Computed values

Compound & Space group & Case & Functional & Remark & Result & lab value \\
\hline
IrPSe & Pbca, orthorhombic & - & r2SCAN & - & hull distance 14 meV/atom; crystal binding energy relative to isolated atoms 5.09 eV per atom; density 9.90 g/cc; formation energy with SOC -0.733 eV per atom & IrPSe (pyrite type, P213): density = 10.3 g/cm³ (298 K, ordered, X-ray density) \\
YPd2In2 & P21/m & - & r2SCAN & - & K$_{0}$ 97 GPa & - \\
Al2O3 & Pbcn & at 300 K & r2SCAN & - & phonon frequency at which cumulative κ$_{lat}$ reaches 50% of the total 163 cm⁻¹; phonon frequency at which cumulative κ$_{lat}$ reaches 90% of the total 400 cm⁻¹ & - \\
BiCrS$_{2}$ & P2$_{1}$/m, monoclinic & - & HSE06 & - & calculated electronic band gap 0.00 eV & - \\
Sr$_{2}$Pd$_{6}$Sb$_{3}$ & P-62m, hexagonal & - & r2SCAN & - & unscreened Drude ħω_p 2.78 eV; lowest principal unscreened plasma frequency 2.62 eV; ħω of the lowest plasmon 11.91 eV; solar absorptance of an opaque sample 45 %; fraction of daylight transmitted by a 10-nm-thick film 26 %; energy width ΔE of the hyperbolic window 0.00 eV & - \\
Cs2CrF4 & I4/mmm & - & HSEsol & not the ground state & cell volume per atom 19.2 Å³/atom & - \\
Ca$_{12}$Cu$_{5}$In & Immm, orthorhombic & - & r2SCAN & - & n(Cu 3d) per atom summed over filled states 9.9; E$_{F}$-referenced center of mass of the occupied Cu 3d partial DOS -2.95 eV; n(In 5s) per atom summed over filled states 1.7; E$_{F}$-referenced center of mass of the occupied In 5s partial DOS -5.00 eV; n(In 5p) per atom summed over filled states 3.8; E$_{F}$-referenced center of mass of the occupied In 5p partial DOS -1.04 eV & - \\
C5H6N2 & P212121 & - & r²SCAN+rVV10 shifted to the HSE06 gap & - & photon energy at which the direct absorption coefficient reaches 1 μm⁻¹ 4.62 eV; calculated absorption onset energy minus bandgap 0.01 eV; photon energy at which the direct absorption coefficient reaches 10 μm⁻¹ 4.71 eV; direct absorption coefficient at 589 nm 0.00 per μm; maximum theoretical PV efficiency for a 0.5-micrometer-thick absorber (direct absorption only) 0.0 % & - \\
a-O-La (40 at.% La, balance O) & - & Mn$_{La}$ defect, site-averaged & HSE06 & this method failed its lab check; a learned potential made the glass & ε(2+/0) − E$_{v}$ 1.12 eV; E$_{c}$ − ε(2+/0) 3.64 eV & - \\
K$_{2}$CaZrSe$_{4}$ & P2/m, monoclinic & - & r²SCAN+rVV10 & - & VB1–VB2 splitting 0.13 eV & - \\
CdCrPuO$_{6}$ & P-31c, trigonal & - & r²SCAN shifted to the HSE06 gap & - & calculated absorption onset energy minus bandgap 0.06 eV; photon energy at which the direct absorption coefficient reaches 10 μm⁻¹ 1.83 eV; direct absorption coefficient at 589 nm 26 per μm; maximum theoretical PV efficiency for a 0.5-micrometer-thick absorber (direct absorption only) 27.5 % & - \\
ZnNiP$_{2}$O$_{7}$ & P2$_{1}$/c, monoclinic & - & HSE06 & - & calculated electronic band gap 5.67 eV & - \\
CuTlO$_{2}$ & R-3m, rhombohedral & - & LDA & - & softest optical mode frequency at q = 0 (negative if unstable) 104.5 cm⁻¹ & - \\
orthorhombic RuB$_{2}$ & - & under +2.25% shear between [001] and [100] & HISS & - & softest optical mode frequency at q = 0 (negative if unstable) 165.6 cm⁻¹ & - \\
BiNiSc$_{2}$O$_{6}$ & R3, rhombohedral & - & r²SCAN+U & - & size of the spin moment per nickel atom with spin-orbit interaction included 1.69 Bohr magnetons & - \\
cubic LaRh2 (111)/rhombohedral LiCoO2 (0001) interface & - & - & r²SCAN+rVV10 & this method failed a lab check: work of separation & ideal work of separation 2.17 J/m2 & - \\
Cs4AuI2Cl & P-1 & - & r2SCAN & - & cell volume per atom 52.6 Å³/atom & - \\
Cu (100) on CaCd$_{2}$Sb$_{2}$ (0001), lattice match 3 & - & - & r²SCAN+rVV10 & - & shortest interatomic distance across the interface 2.51 Å; potential step due to the interface dipole 0.735 eV & - \\
CsNaPbS$_{2}$ & C2/m, monoclinic & - & r²SCAN+rVV10 & - & ⟨q$_{Bader}$⟩(Cs) 0.79 e; ⟨q$_{Bader}$⟩(Na) 0.82 e; ⟨q$_{Bader}$⟩(Pb) 0.89 e; ⟨q$_{Bader}$⟩(S) -1.26 e & - \\
Sc$_{2}$MgFe & P4/mmm, tetragonal & - & r2SCAN & - & resistivity–mean free path product along the worst axis 22.2 ×10⁻¹⁶ Ω m²; spin polarization of the current 60 % & - \\
octahydridosilsesquioxane (Si$_{2}$O$_{3}$H$_{2}$) & R-3, rhombohedral & - & G0W0+BSE & - & lowest direct exciton binding energy 2.285 eV; photon energy at which the absorption coefficient reaches 10 μm⁻¹ 7.859 eV; R(589 nm) 4.645 %; index of refraction at 589 nm 1.550 & - \\
Y$_{4}$BiSe$_{3}$ & Cmmm, orthorhombic & - & r²SCAN+rVV10 & - & unscreened Drude ħω_p 3.62 eV; lowest principal unscreened plasma frequency 3.26 eV; ħω of the lowest plasmon 15.53 eV; solar absorptance of an opaque sample 52 %; fraction of daylight transmitted by a 10-nm-thick film 60 %; energy width ΔE of the hyperbolic window 0.00 eV & - \\
BiCdSe2I & C2/m & holes & r²SCAN with spin–orbit coupling & The undoped crystal's own electrons and holes change the coefficient by 10 μV/K or more up to 10¹⁸ per cm³ at 900 K, and the second set's often at heavier doping and lower temperature too. Those values hang on the gap, and on giving electrons and holes the same relaxation time. r2SCAN usually makes a gap too narrow. HSE06 gives these bands a gap of 1.58 eV & Seebeck coefficient at 600 K and a carrier concentration of 1e+18 cm⁻³ 730 uV/K; Seebeck coefficient at 600 K and a carrier concentration of 1e+19 cm⁻³ 533 uV/K; Seebeck coefficient at 600 K and a carrier concentration of 1e+20 cm⁻³ 340 uV/K; Seebeck coefficient at 600 K and a carrier concentration of 1e+21 cm⁻³ 168 uV/K & - \\
Mg$_{2}$AsN$_{3}$ & Cmc2$_{1}$, orthorhombic & holes & HSE06 with spin–orbit coupling & - & Seebeck coefficient at 300 K and a carrier concentration of 1e+18 cm⁻³ 630 uV/K; Seebeck coefficient at 300 K and a carrier concentration of 1e+19 cm⁻³ 432 uV/K; Seebeck coefficient at 300 K and a carrier concentration of 1e+20 cm⁻³ 241 uV/K; Seebeck coefficient at 300 K and a carrier concentration of 1e+21 cm⁻³ 99 uV/K & - \\